Simulation summary

cubic PtIn₆Ge₂O₉ [Fm3̄m, no. 225], donors: 10, acceptors: 10, bias: 0.3, permittivity: 8.38
functional: Kwant, on bands from HSE06 with spin-orbit coupling
remark: or more, for an indirect gap, without phonons, with a chosen permittivity of 8.38
zero-bias tunnelling resistance-area product R0A: 5 log₁₀ of Ω cm²